1. NiAlP (F-43m): r²SCAN energy above the convex hull 95 meV/atom, cohesive energy of the solid 4.44 eV per atom, Fermi-level density of states 0.16 per eV per atom, bare Sommerfeld coefficient 1.11 mJ/(mol K²), volumetric mass density 4.84 g/cc
2. Hf6IrSn2 (P-62m): r²SCAN energy above the convex hull 0.0 meV/atom, cohesive energy of the solid 6.30 eV per atom, Fermi-level density of states 0.63 per eV per atom, bare Sommerfeld coefficient 13.32 mJ/(mol K²), volumetric mass density 13.07 g/cc, heat of formation with spin-orbit effects included -0.549 eV per atom